Computed values

[PBEsol] Hf8Ru3Pd [P4/mmm]: unit cell volume (Z = 1) = 218.1 Å³
[PBEsol] corundum-type Ti2O3 [R-3c]: unit cell volume (hexagonal axes) = 305.8 Å³, number of atoms in the cell = 30
[r2SCAN+D3] SrCu2CdCl6 [P312]: cell volume (Z = 1) = 246.9 Å³
[r2SCAN] CaNiBN [P4/nmm]: conventional cell volume (Z = 2) = 93.20 Å³
[PET-MAD (a learned potential that was trained on r2SCAN), at its own relaxed structure and not DFT's] PbCl2-type ThS2: volume of the unit cell = 267.0 Å³, number of formula units Z = 4
[LDA] RbInS2 [C2/c]: unit cell volume = 1785 Å³, number of atoms in the cell = 64
[PBEsol] CuRhAl4 [Cmmm]: conventional cell volume = 169.3 Å³, number of formula units Z = 2, volume per atom = 14.11 Å³
[PBEsol] Ti3Nb2Mo2 [C2/m]: volume of the unit cell = 227.1 Å³, number of formula units Z = 2
[PBEsol] LiSbHf2O6 [I-42m]: cell volume V (Z = 2) = 252.1 Å³
[SCAN+rVV10] ZrSn2Se6 [R-3]: unit cell volume (hexagonal axes) = 719.2 Å³, number of atoms in the cell = 27, volume per atom = 26.64 Å³
[r2SCAN] Ti4CoIr [F-43m]: volume of the unit cell (Z = 16) = 1475 Å³
[PET-OMAD-S (machine-learned potential)] AlGa3O6 [Cm]: cell volume V = 204.7 Å³, number of formula units Z = 2, volume per atom = 10.23 Å³
[PBE] hexagonal Mn3Ga [P63/mmc] (remark: not the ground state): unit cell volume = 95.64 Å³, number of atoms in the cell = 8
[CHGNet 0.3.0+D3(BJ) (machine-learned potential)] LiNbO3 [C2/m]: unit-cell volume = 238.6 Å³, number of formula units Z = 4, volume per atom = 11.93 Å³
[PBEsol] Zr2Ir3Pt3 [Pmmm]: cell volume (Z = 1) = 124.2 Å³
[PBEsol] cubic perovskite CsCdBr3: volume of the conventional unit cell = 164.7 Å³, number of formula units Z = 1